- Al$_{2}$Ca$_{3}$P$_{4}$ in C2/c: r2SCAN+rVV10 shear modulus 41 GPa, Young's modulus 100 GPa
- C$_{9}$H$_{9}$Cl$_{3}$ in P-1: r2SCAN+rVV10 shear modulus 5.2 GPa, Young's modulus 13.7 GPa, Poisson ratio 0.33, density 1.68 g/cm³, hydrostatic bulk modulus 12.6 GPa, universal anisotropy index 18
- AuPSe$_{2}$Y$_{4}$ in P2/m: r2SCAN meta-GGA shear modulus 38.1 GPa, Young's modulus 98.3 GPa, Poisson ratio 0.29, density 6.34 g/cm³, hydrostatic bulk modulus 78.0 GPa, universal anisotropy index 1.1
- GaZn$_{4}$Zr$_{5}$ in P4/mmm: r2SCAN meta-GGA shear modulus 33.2 GPa, Young's modulus 90.9 GPa, Poisson ratio 0.37, density 7.09 g/cm³, hydrostatic bulk modulus 114 GPa, universal anisotropy index 6.8
- Si$_{4}$Ti$_{3}$ in Cmcm: r2SCAN meta-GGA shear modulus 85 GPa, Young's modulus 212 GPa
- Hf$_{2}$N$_{3}$Ti in P-3m1: r2SCAN meta-GGA shear modulus 175 GPa, Young's modulus 433 GPa
- NH$_{4}$CH$_{2}$NS$_{2}$ in Pca2$_{1}$: r2SCAN+rVV10 shear modulus 8.2 GPa, Young's modulus 21.1 GPa, Poisson ratio 0.28, density 1.55 g/cm³, hydrostatic bulk modulus 15.8 GPa, universal anisotropy index 0.29
- Rh$_{4}$Sc$_{5}$Si$_{6}$ in Immm: r2SCAN meta-GGA shear modulus 72.1 GPa, Young's modulus 185 GPa, Poisson ratio 0.28, density 5.45 g/cm³, hydrostatic bulk modulus 139 GPa, universal anisotropy index 0.11
- Al$_{3}$LaNi in I4mm: r2SCAN meta-GGA shear modulus 52 GPa, Young's modulus 130 GPa
- Ag$_{2}$AuSc$_{3}$ in P4/mmm: r2SCAN meta-GGA shear modulus 37.5 GPa, Young's modulus 99.6 GPa, Poisson ratio 0.33, density 7.68 g/cm³, hydrostatic bulk modulus 97.3 GPa, universal anisotropy index 0.69
- BrC$_{8}$K$_{2}$ in R-3m: r2SCAN meta-GGA shear modulus 49 GPa, Young's modulus 119 GPa
- HfMoRhTi in P4mm: r2SCAN meta-GGA shear modulus 57.8 GPa, Young's modulus 157 GPa, Poisson ratio 0.36, density 10.8 g/cm³, hydrostatic bulk modulus 186 GPa, universal anisotropy index 0.84
- HoRhGe2 in Immm: r2SCAN meta-GGA shear modulus 53.2 GPa, Young's modulus 140 GPa, Poisson ratio 0.31, density 9.23 g/cm³, hydrostatic bulk modulus 125 GPa, universal anisotropy index 0.56
- CoSi$_{3}$Th in I4mm: r2SCAN meta-GGA shear modulus 78.7 GPa, Young's modulus 199 GPa
- Fe$_{3}$NbNi$_{2}$O$_{24}$P$_{6}$ in R3: r2SCAN+U shear modulus 59.0 GPa, Young's modulus 155 GPa, Poisson ratio 0.32, density 3.61 g/cm³, hydrostatic bulk modulus 139 GPa, universal anisotropy index 0.13
- F$_{6}$Fr$_{2}$ScTl in Fm-3m: r2SCAN meta-GGA shear modulus 14.9 GPa, Young's modulus 39.6 GPa, Poisson ratio 0.33, density 6.39 g/cm³, hydrostatic bulk modulus 38.0 GPa, universal anisotropy index 0.70